First-principles data

Task: estimate the DFT-r2SCAN result for LaPt2Al3 (C2/m, #12).
Answer: net moment m per formula unit 0.00 μB

Q: What does r²SCAN+rVV10 give for AlTiNS2 (P-6m2, #187)?
A: The net moment is 0.00 μB/formula unit.

Q: What does DFT-r2SCAN give for Cu2Te (Fm-3m)?
A: The magnetic moment is 0.00 μB per formula unit.

Task: estimate the DFT-PBEsol result for NaMoIn2F6 (P4/mmm, #123) (remark: another spin order may be lower).
Answer: net moment per formula unit 3.00 μB

Q: What does DFT-r2SCAN give for Ca2YSe3 (P-3m1)?
A: The total spin moment is 0.00 μB per formula unit.

Q: What does DFT-r2SCAN give for Heusler TiCo2Al?
A: The net moment per formula unit is 1.0 μB.

Task: estimate the DFT-r2SCAN result for Cs2MoHgF6 (Fm-3m) (remark: another spin order may be lower).
Answer: total magnetic moment 2.0 μB/formula unit

Task: estimate the LDA+U+SOC result for CeHCl2 (P63/mmc, #194) (remark: doubtful: the run may have ended in a false, metastable or unconverged electronic or spin state).
Answer: total spin moment per formula unit 0.01 μB

Task: estimate the vdW-DF-cx result for TiVMn2S8 (P-1) (remark: another spin order may be lower).
Answer: total magnetic moment 6.58 μB per formula unit

Q: What does DFT-PBE give for CsCl-type CaCd?
A: The magnetic moment is 0.00 μB/formula unit.

Q: What does DFT-HSE06 give for Mn2Ir3Ge (P63/mmc, #194) (remark: not the ground state)?
A: The magnetic moment per formula unit is 8.85 μB.

Task: estimate the DFT-r2SCAN result for rock-salt silver(I) bromide (Fm-3m, #225).
Answer: net moment per formula unit 0.00 μB

Task: estimate the r²SCAN+rVV10 result for KAg2TaSe4 (Ama2).
Answer: total spin moment 0.00 μB per formula unit

Task: estimate the DFT-r2SCAN result for Fe3Al4Ti9N16 (P3m1).
Answer: total magnetic moment 0.00 μB/formula unit

Q: What does r²SCAN+rVV10 give for Mg3Ga4Se6S3 (P-3m1, #164)?
A: The net magnetic moment is 0.00 μB/formula unit.

Q: What does DFT-r2SCAN give for zirconium silicon selenide (ZrSiSe) (P4/nmm, #129)?
A: The magnetic moment is 0.00 μB/formula unit.

Q: What does DFT-r2SCAN give for Ti3Sn (Cmcm)?
A: The net magnetic moment is 0.00 μB per formula unit.

Task: estimate the DFT-r2SCAN result for Hf3ZrC2 (R-3m, #166).
Answer: net moment m per formula unit 0.00 μB

Task: estimate the DFT-HSE06 result for SrBeS2 (I-42d, #122).
Answer: magnetic moment per formula unit 0.00 μB

Q: What does r²SCAN+rVV10 give for KNb3Te6 (P-62m) (remark: the magnetic order is undecided)?
A: The total magnetic moment per formula unit is 0.00 μB.

Task: estimate the DFT-r2SCAN result for Fe4AlGeO8 (P213, #198).
Answer: magnetic moment per formula unit 7.0 μB

Task: estimate the OFR2 result for CeAl2Ge2 (P-3m1) (remark: other calculations of this phase find no net moment).
Answer: magnetic moment 1.07 μB per formula unit

Task: estimate the DFT-r2SCAN result for PrMg8Zn4 (I4/mmm, #139) (remark: 4f moments left out).
Answer: magnetic moment 0.00 μB/formula unit

Task: estimate the DFT-r2SCAN result for CaZrSb2 (Fd-3m).
Answer: total spin moment 0.00 μB/formula unit